DFT results

We ran r²SCAN on CaYRhGe2 in C2/m and found that its mean Bader basin volume (Ca) is 13.3 Å³, its mean Bader basin volume (Y) is 17.0 Å³, its mean Bader basin volume (Rh) is 24.0 Å³ and its mean Bader basin volume (Ge) is 25.4 Å³.
When KRuP$_2$O$_8$ in P$\bar{1}$ is calculated with r²SCAN, the mean Bader basin volume (K) is 20.5 Å³, the mean Bader basin volume (Ru) is 9.6 Å³, the mean Bader basin volume (P) is 3.0 Å³ and the mean Bader basin volume (O) is 15.7 Å³.